First-principles data

We ran HSE06 on As4Ba3Pd (Immm) and found that its computed least direct gap is 0.23 eV, its computed band gap with spin-orbit coupling is 0.20 eV and its computed least direct gap with spin-orbit coupling is 0.24 eV. When Pb5SrTe6 (C2/m) is calculated with r²SCAN, the electron effective mass is 0.18 electron masses. We ran HSE06+SOC on AsCaCu (P63/mmc) and found that its undoped Seebeck coefficient (300 K) is 440 μV/K, its undoped Seebeck coefficient (600 K) is 197 μV/K and its undoped Seebeck coefficient (900 K) is 133 μV/K. When the (001) surface of In4NiSr (Pmma) is calculated with r²SCAN (remark: on (001), N next to Sr, H to In and Sr), the barrier to splitting adsorbed NH3 in r2SCAN is 1.10 eV, the barrier to splitting gaseous NH3 in r2SCAN is 0.33 eV and the transition-state energy for splitting NH3 in r2SCAN is 0.332 eV. We ran DD-r2SCANH with spin-orbit coupling on B3LuO6 (Cc) and found that its computed band gap is 9.1 eV. When RhS4V (Pnma) is calculated with r2SCAN+rVV10, the formation energy is -0.8 eV per atom. We ran r2SCAN+U on Mg2MoNbO6 (R3) and found that its rms displacement along one axis at 298 K (Mg) is 0.075 Å, its rms displacement along one axis at 298 K (Nb) is 0.056 Å, its rms displacement along one axis at 298 K (Mo) is 0.054 Å and its rms displacement along one axis at 298 K (O) is 0.073 Å. We ran r2SCAN shifted to the HSE06 gap on AsPRh (P21/c) and found that its refractive index at long wavelengths is 4.55, its electronic permittivity is 20.7, its refractive index at 589 nm is 4.73, its birefringence at long wavelengths is 0.047, its birefringence at 589 nm is 0.464 and its onset of direct absorption at 1 per μm is 1.13 eV. When AgCa2O3 (C2/m) is calculated with r²SCAN, the electron mass (along b) is 0.15 m_e, the electron mass (at 16° from a) is 5.8 m_e and the electron mass (at 16° from the normal to the ab plane) is 31 m_e. We ran r²SCAN on GeNi (P213) (uniaxially strained by -2% along [111]) and found that its lattice constant a is 4.663 Å, its density is 8.608 g/cm³, its mean distance to the nearest neighbour is 2.424 Å, its shortest distance from Ni to its first shell of neighbours is 2.393 Å, its longest distance from Ni to its first shell of neighbours is 2.935 Å and its mean transverse strain is 0.735 %. When LaLiMgPd2 (I-4m2) (uniaxially strained by +0.8% along [100]) is calculated with PBEsol (remark: without LO-TO splitting), the highest zone-center phonon is 387 cm⁻¹. We ran r²SCAN on NbSi6W2 (C222) and found that its electrons per atom (filled shells, Nb 4d) is 4.8, its band centre from the Fermi level (filled shells, Nb 4d) is -3.26 eV, its electrons per atom (filled shells, W 5d) is 5.4, its band centre from the Fermi level (filled shells, W 5d) is -3.48 eV, its electrons per atom (filled shells, Si 3p) is 2.7 and its band centre from the Fermi level (filled shells, Si 3p) is -5.15 eV. We ran r²SCAN on Pt2Ru3 (C2/m) and found that its resistivity times mean free path along worst axis is 6.46 ×10⁻¹⁶ Ω m². When an interstitial Pd atom in polar orthorhombic HfO2 (Pca21) (at the allowed chemical potentials that minimize its formation energy) is calculated with r2SCAN with HSE06 band edges (remark: further charges may be stable), the formation energy with Fermi level at valence band top (charge +4) is -2.17 eV, the formation energy with Fermi level at valence band top (charge +3) is -0.88 eV, the formation energy with Fermi level at valence band top (charge +2) is 0.23 eV, the formation energy with Fermi level at valence band top (charge +1) is 2.70 eV, the formation energy with Fermi level at valence band top (charge 0) is 5.48 eV and the formation energy with Fermi level at valence band top (charge -1) is 10.32 eV. When C2GeV3 (P63/mmc) is calculated with r²SCAN, the states at the Fermi level is 0.70 per eV per atom. We ran PBEsol on GaKO2 (I-42d) and found that its formation energy is -1.9 eV per atom.